Simulation summary

r²SCAN+rVV10 gives Lu6MoSb2 (P-62m, hexagonal) a volume of the unit cell (9 atoms) of 229.2 Å³.